FrMoO3F [P4bm] by r²SCAN+rVV10 => unit-cell volume (24 atoms) 408.2 Å³